Calculated properties

r2SCAN predicts that a neutral vacant Ni site (Va_{Ni}) in tetragonal V2NiRh5 (space group I4/mmm, #139) (μ_Ni at the Ni-rich limit) has a defect formation energy without geometry optimisation of 2.33 eV and a net magnetic moment change Δμ of -1.1 μ_B.
r²SCAN+rVV10 predicts that a neutral Ga vacancy in GaAlSb2 (space group R3m) (Ga-rich) has a defect formation energy without geometry optimisation of 3.02 eV.
r2SCAN predicts that a neutral vacant Mg site (Va_{Mg}) in tetragonal Mg30CdZnO32 (space group P4/mmm, #123) (site 8t at 0.25 0.5 0.25, Mg-rich) has a defect formation energy without geometry optimisation of 9.43 eV.
r2SCAN predicts that a neutral vacant F site (Va_{F}) in monoclinic Ba2Cu5F14 (space group C2/c, #15) (Wyckoff position 8f (0.03, 0.07, 0.64), in the F-rich limit) has a defect formation energy without geometry optimisation of 4.08 eV and a net magnetic moment change Δμ of 1 μ_B.
r2SCAN gives a neutral vacant Ir site (Va_{Ir}) in monoclinic La5Ir2 (space group C2/c, #15) (μ_Ir at the Ir-rich limit) a defect formation energy without geometry optimisation of 2.60 eV and a net magnetic moment change Δμ of 0.2 μ_B.
r2SCAN predicts that a neutral Ta vacancy in TaW7 (space group P4/mmm) (Ta-rich) (remark: ends as W on Ta's site beside a vacancy of W) has a defect formation energy without geometry optimisation of 4.78 eV and a net magnetic moment change Δμ of 0.0 μ_B.
r2SCAN predicts that a neutral O vacancy in BiNbO4 (space group P-1) (site 2i at 0.49 0.1 0.32, O-rich) has a defect formation energy without geometry optimisation of 4.53 eV and a net magnetic moment change Δμ of 0.0 μ_B.
r²SCAN+rVV10 predicts that a neutral vacant Eu site (Va_{Eu}) in tetragonal EuSnP (space group P4/nmm, #129) (μ_Eu at the Eu-rich limit) has a defect formation energy without geometry optimisation of 4.67 eV and a net magnetic moment change Δμ of -7.4 μ_B.
r2SCAN gives a neutral vacant N site (Va_{N}) in orthorhombic Ti5C4N (space group Immm, #71) (μ_N at the N-rich limit) a defect formation energy without geometry optimisation of 3.64 eV and a net magnetic moment change Δμ of 0.0 μ_B.
r²SCAN+rVV10 predicts that a neutral vacant Hf site (Va_{Hf}) in rhombohedral Hf2Te3 (space group R-3, #148) (3a site (0, 0, 0), Hf-rich conditions) has a defect formation energy without geometry optimisation of 0.30 eV.
r2SCAN gives a neutral vacant Sb site (Va_{Sb}) in cubic MnRuRhSb (space group F-43m, #216) (μ_Sb at the Sb-rich limit) a defect formation energy without geometry optimisation of 2.90 eV and a net magnetic moment change Δμ of -4.6 μ_B.
r2SCAN gives a neutral vacant Al site (Va_{Al}) in trigonal Sr3Al3TaSi2O14 (space group P321, #150) (μ_Al at the Al-rich limit) a defect formation energy without geometry optimisation of 14.20 eV and a net magnetic moment change Δμ of 1 μ_B.
r2SCAN predicts that a neutral vacant Au site (Va_{Au}) in tetragonal Ca5Au3 (space group I4/mcm, #140) (Wyckoff position 8h (0.37, 0.87, 0), in the Au-rich limit) has a defect formation energy without geometry optimisation of 2.12 eV.
r2SCAN predicts that a neutral Cu vacancy in Ca3Cu2Al7 (space group R-3m) (Cu-rich) has a defect formation energy without geometry optimisation of 0.98 eV and a net magnetic moment change Δμ of 0.0 μ_B.
r2SCAN predicts that a neutral vacant N site (Va_{N}) in trigonal Hf2N (space group P-3m1, #164) (μ_N at the N-rich limit) has a defect formation energy without geometry optimisation of 4.27 eV.
r2SCAN predicts that a neutral vacant Si site (Va_{Si}) in Mn5Si3-type V5Si3 (μ_Si at the Si-rich limit) has a defect formation energy without geometry optimisation of 4.10 eV and a net magnetic moment change Δμ of -2.1 μ_B.
r2SCAN gives a neutral vacant O site (Va_{O}) in orthorhombic KH2PO4 (space group Fdd2, #43) (Wyckoff position 16b (0.03, 0.39, 0.12), in the O-rich limit) a defect formation energy without geometry optimisation of 6.08 eV and a net magnetic moment change Δμ of 0.0 μ_B.
r2SCAN gives a neutral vacant Al site (Va_{Al}) in inverse perovskite Ti3AlN (μ_Al at the Al-rich limit) a defect formation energy without geometry optimisation of 3.01 eV and a net magnetic moment change Δμ of 0.0 μ_B.
r2SCAN gives a neutral vacant Pt site (Va_{Pt}) in tetragonal TiMn2Pt (space group P4/mmm, #123) (μ_Pt at the Pt-rich limit) a defect formation energy without geometry optimisation of 4.10 eV and a net magnetic moment change Δμ of -0.1 μ_B.
r2SCAN gives a neutral vacant Ca site (Va_{Ca}) in rhombohedral Ca4IrO6 (space group R-3c, #167) (6a site (0, 0, 0.25), Ca-rich conditions) a defect formation energy without geometry optimisation of 6.21 eV and a net magnetic moment change Δμ of 2 μ_B.
r2SCAN gives a neutral vacant Ti site (Va_{Ti}) in cubic TiS2 (μ_Ti at the Ti-rich limit) a defect formation energy without geometry optimisation of 8.78 eV and a net magnetic moment change Δμ of 0.0 μ_B.
r2SCAN gives a neutral N vacancy in Cr3GeN (space group P-421m) (N-rich) a defect formation energy without geometry optimisation of 2.56 eV and a net magnetic moment change Δμ of 0.0 μ_B.
r2SCAN gives a neutral Cu vacancy in Cu2FeGeSe4 (space group I-42m) (Cu-rich) a defect formation energy without geometry optimisation of 0.54 eV.
r2SCAN gives a neutral vacant Hf site (Va_{Hf}) in tetragonal HfTiN2 (space group I4_1/amd, #141) (μ_Hf at the Hf-rich limit) a defect formation energy without geometry optimisation of 3.70 eV and a net magnetic moment change Δμ of 0.0 μ_B.
r2SCAN predicts that a neutral vacant Ta site (Va_{Ta}) in D022 TaPd3 (space group I4/mmm, #139) (μ_Ta at the Ta-rich limit) has a defect formation energy without geometry optimisation of 2.79 eV and a net magnetic moment change Δμ of 0.0 μ_B.
r²SCAN+rVV10 gives a neutral vacant Te site (Va_{Te}) in orthorhombic Ba5In4Te4S7 (space group Imm2, #44) (Wyckoff position 4d at (0, 0.09, 0.65), in the Te-rich limit) a defect formation energy without geometry optimisation of 3.00 eV and a net magnetic moment change Δμ of 0.0 μ_B.
r2SCAN predicts that a neutral O vacancy in Al8SiO14 (space group Pmc21) (site 2a at 0 0.34 0.96, O-rich) has a defect formation energy without geometry optimisation of 6.51 eV and a net magnetic moment change Δμ of 0.0 μ_B.
r2SCAN predicts that a neutral vacant Ti site (Va_{Ti}) in Ti2GaC MAX phase (μ_Ti at the Ti-rich limit) has a defect formation energy without geometry optimisation of 5.82 eV and a net magnetic moment change Δμ of 0.0 μ_B.
r2SCAN gives a neutral vacant O site (Va_{O}) in tetragonal BiCuOTe (space group P4/nmm, #129) (μ_O at the O-rich limit) a defect formation energy without geometry optimisation of 3.42 eV and a net magnetic moment change Δμ of 0.0 μ_B.
r2SCAN gives a neutral vacant C site (Va_{C}) in hexagonal Hf2GaC (space group P6_3/mmc, #194) (μ_C at the C-rich limit) a defect formation energy without geometry optimisation of 3.81 eV.
r2SCAN predicts that a neutral Fe vacancy in Fe2VGa (space group Fm-3m) (Fe-rich) has a defect formation energy without geometry optimisation of 1.27 eV and a net magnetic moment change Δμ of 2.2 μ_B.
r2SCAN predicts that a neutral vacant Ni site (Va_{Ni}) in orthorhombic YNiIn2 (space group Cmcm, #63) (μ_Ni at the Ni-rich limit) has a defect formation energy without geometry optimisation of 1.18 eV and a net magnetic moment change Δμ of 0.0 μ_B.